Simulation summary

formula  symmetry  case  functional  result
Cu2In2TeS3  C2  -  r2SCAN+rVV10  LTC in the direction of easiest heat flow at 300 K from the phonon Boltzmann equation at the r2SCAN level 6.87 W/m·K
CdZnTeS  R3m  temperature: 300  DFT (r2SCAN)  LTC in the direction of easiest heat flow at 300 K from the phonon Boltzmann equation at the r2SCAN level 11.33 W/m·K; average lattice thermal conductivity κ_L at 300 K without isotope scattering (Boltzmann transport equation, r2SCAN) 10.70 W/m·K; Γ_4ph/Γ_total of heat-carrying phonons at 300 K (r2SCAN, BTE) 21.9 %; cutoff MFP giving half of the total lattice thermal conductivity at 300 K by the BTE with the r2SCAN meta-GGA 147.6 nm; lattice thermal conductivity κ_a at 300 K from r2SCAN BTE calculations 11.33 W/m·K; κ_ph(300 K) parallel to b from the Peierls–Boltzmann equation at the r²SCAN level 11.33 W/m·K
ThRu4As10P2  C2/m  temperature: 300  DFT (r2SCAN)  LTC in the direction of easiest heat flow at 300 K from the phonon Boltzmann equation at the r2SCAN level 5.45 W/m·K; average lattice thermal conductivity κ_L at 300 K without isotope scattering (Boltzmann transport equation, r2SCAN) 5.35 W/m·K; Γ_4ph/Γ_total of heat-carrying phonons at 300 K (r2SCAN, BTE) 7.6 %; cutoff MFP giving half of the total lattice thermal conductivity at 300 K by the BTE with the r2SCAN meta-GGA 20.0 nm; lattice thermal conductivity κ_a at 300 K from r2SCAN BTE calculations 5.07 W/m·K; κ_ph(300 K) parallel to b from the Peierls–Boltzmann equation at the r²SCAN level 5.30 W/m·K
ZnSnN2  P3m1  -  DFT (r2SCAN)  LTC in the direction of easiest heat flow at 300 K from the phonon Boltzmann equation at the r2SCAN level 8.15 W/m·K; lattice thermal conductivity enhancement on isotopic purification at 300 K (r2SCAN) 1.5 %
BiInTe  Pnma  -  DFT (r2SCAN)  LTC in the direction of easiest heat flow at 300 K from the phonon Boltzmann equation at the r2SCAN level 4.40 W/m·K; lattice thermal conductivity enhancement on isotopic purification at 300 K (r2SCAN) 0.57 %
Ge(TeO3)2  P21/c  -  DFT (r2SCAN)  LTC in the direction of easiest heat flow at 300 K from the phonon Boltzmann equation at the r2SCAN level 11.30 W/m·K
Sr2ScSbO6  P21/c  -  DFT (r2SCAN)  LTC in the direction of easiest heat flow at 300 K from the phonon Boltzmann equation at the r2SCAN level 3.79 W/m·K
LiZnInP2  P-4m2  temperature: 300  DFT (r2SCAN)  LTC in the direction of easiest heat flow at 300 K from the phonon Boltzmann equation at the r2SCAN level 15.89 W/m·K; average lattice thermal conductivity κ_L at 300 K without isotope scattering (Boltzmann transport equation, r2SCAN) 15.63 W/m·K; Γ_4ph/Γ_total of heat-carrying phonons at 300 K (r2SCAN, BTE) 9.9 %; cutoff MFP giving half of the total lattice thermal conductivity at 300 K by the BTE with the r2SCAN meta-GGA 266.5 nm; lattice thermal conductivity κ_a at 300 K from r2SCAN BTE calculations 15.89 W/m·K; κ_ph(300 K) parallel to b from the Peierls–Boltzmann equation at the r²SCAN level 15.89 W/m·K
HgGeN2  Pna21  -  DFT (r2SCAN)  LTC in the direction of easiest heat flow at 300 K from the phonon Boltzmann equation at the r2SCAN level 4.54 W/m·K
aluminum selenide (Al2Se3)  Cc  -  DFT (r2SCAN)  LTC in the direction of easiest heat flow at 300 K from the phonon Boltzmann equation at the r2SCAN level 6.98 W/m·K